## Bi₂OSe₂ (P4/nmm), at 300 K
r2SCAN+rVV10 results
Λ_median of heat-carrying phonons: 5.3 nm
median phonon group velocity (heat-carrying modes): 1.7 km s⁻¹
median lifetime of the phonons responsible for heat conduction: 3.4 ps

## V3B2 (P4/mbm), at 600 K
r2SCAN results
Λ_median of heat-carrying phonons: 120 nm
median phonon group velocity (heat-carrying modes): 5.4 km s⁻¹
median lifetime of the phonons responsible for heat conduction: 19 ps

## Co₃Cr₄(PO₄)₆ (P-1), at 600 K
r2SCAN+U results
Λ_median of heat-carrying phonons: 24 nm
median phonon group velocity (heat-carrying modes): 3.9 km s⁻¹
median lifetime of the phonons responsible for heat conduction: 5.3 ps

## Sc₂SiS (R-3m), at 600 K
r2SCAN results
Λ_median of heat-carrying phonons: 10 nm
median phonon group velocity (heat-carrying modes): 3.2 km s⁻¹
median lifetime of the phonons responsible for heat conduction: 3.0 ps